Crystal, Symmetry, Functional, Result
RaSrMo2O8 (radium strontium molybdenum oxide), P-3m1, HSE06, unit cell volume (Z = 1) 250.0 Å³; volume per atom 20.83 Å³
PdCrO4 (palladium chromium oxide), I4_1md, PBEsol, unit cell volume (Z = 4) 237.4 Å³